Simulation summary

Calculations on LuAg2GaS4 in I-4 with PET-OMat-S (machine-learned potential) yield a lowest optical phonon at the zone centre (negative if imaginary) of 29.34 cm⁻¹.
Calculations on NaICl₂ in C2/c, No. 15 (+2% biaxial strain in the (001) plane, other dimensions held) with r2SCAN yield a lowest optical phonon at the zone centre (negative if imaginary) of 27.94 cm⁻¹.
With r2SCAN, we obtain for Cd4SSeTe2 in P-42m (+4.5% shear strain between [001] and [100]) a lowest optical phonon at the zone centre (negative if imaginary) of 39.40 cm⁻¹.
Calculations on Nb7Mo in P4/mmm with PBEsol yield a lowest optical phonon at the zone centre (negative if imaginary) of 111.8 cm⁻¹.
With MACE-MPA-0 (machine-learned potential), we obtain for Ta₃N₂ in R3̄c, No. 167 a lowest optical phonon at the zone centre (negative if imaginary) of 88.98 cm⁻¹.
Calculations on tritin tetroxide in P2₁/c, No. 14 (-1% uniaxial strain along [001]) with rVV10 yield a lowest optical phonon at the zone centre (negative if imaginary) of 69.92 cm⁻¹.
Calculations on tetradymite (Bi₂Te₂S) in R3̄m, No. 166 (+3.38% shear strain between [1-100] and [0001]) with rVV10 yield a lowest optical phonon at the zone centre (negative if imaginary) of 33.52 cm⁻¹.
Calculations on gurimite (barium orthovanadate) (at 12 GPa) with PBEsol yield a lowest optical phonon at the zone centre (negative if imaginary) of 51.65 cm⁻¹, a mean electronic relative permittivity of 4.352, a long-wavelength refractive index (mean over directions) of 2.086 and a birefringence (extraordinary less ordinary index) of 0.015.
With rVV10, we obtain for ZnAt₂ in P3̄m1, No. 164 a lowest optical phonon at the zone centre (negative if imaginary) of 36.67 cm⁻¹.
Calculations on Cu₂Ge₂STe₃ in R3m, No. 160 with PBEsol yield a lowest optical phonon at the zone centre (negative if imaginary) of -49.83 cm⁻¹.
Calculations on ScNbMoGa in P4mm, No. 99 (-0.5% biaxial strain in the (110) plane) with PBEsol yield a lowest optical phonon at the zone centre (negative if imaginary) of 125.9 cm⁻¹.
Calculations on Nb₃CN₂ in Amm2, No. 38 with HSE06 yield a lowest optical phonon at the zone centre (negative if imaginary) of 185.1 cm⁻¹.
With WC, we obtain for Li5Pt in P4/mmm a lowest optical phonon at the zone centre (negative if imaginary) of 111.8 cm⁻¹.
Calculations on wurtz-kesterite copper zinc silicon sulfide (+1.5% biaxial strain in the (001) plane, other dimensions held) with r2SCAN yield a lowest optical phonon at the zone centre (negative if imaginary) of 70.97 cm⁻¹, a mean electronic relative permittivity of 6.711 and a long-wavelength refractive index (mean over directions) of 2.591.
With r2SCAN, we obtain for Y₆In₃PN₂ in C2/m, No. 12 a lowest optical phonon at the zone centre (negative if imaginary) of 52.67 cm⁻¹.
With PBEsol, we obtain for L12 TiCo3 in Pm-3m (+1.2% biaxial strain in the (110) plane) a lowest optical phonon at the zone centre (negative if imaginary) of 178.4 cm⁻¹.
Calculations on Rh₃Pt₂Ni in C2/m, No. 12 with PBEsol yield a lowest optical phonon at the zone centre (negative if imaginary) of 103.8 cm⁻¹.
With LDA, we obtain for InGaSb2 in Pmm2 a lowest optical phonon at the zone centre (negative if imaginary) of 30.97 cm⁻¹.
Calculations on YNi3Zn2 in Cmmm with PET-OMat-S (machine-learned potential) yield a lowest optical phonon at the zone centre (negative if imaginary) of 95.73 cm⁻¹.
Calculations on Ti₃Ru₅ in P6̄m2, No. 187 with PET-OMAD-S (machine-learned potential) yield a lowest optical phonon at the zone centre (negative if imaginary) of -69.26 cm⁻¹.
With r2SCAN, we obtain for wurtz-stannite Cu₂CdSiS₄ (+0.75% uniaxial strain along [010]) a lowest optical phonon at the zone centre (negative if imaginary) of 51.93 cm⁻¹, a mean electronic relative permittivity of 6.719 and a long-wavelength refractive index (mean over directions) of 2.592.
With r2SCAN, we obtain for potassium dichloroargentate in P4̄m2, No. 115 (remark: doubtful) a lowest optical phonon at the zone centre (negative if imaginary) of 39.67 cm⁻¹.
Calculations on Cr₂Ta₂C₃ in C2/m, No. 12 with PET-OMat-S (machine-learned potential) yield a lowest optical phonon at the zone centre (negative if imaginary) of 134.1 cm⁻¹.
With PBEsol, we obtain for Cd2Hg2ZnS5 in R3m (+1.5% biaxial strain in the (0001) plane, other dimensions held) a lowest optical phonon at the zone centre (negative if imaginary) of 23.04 cm⁻¹.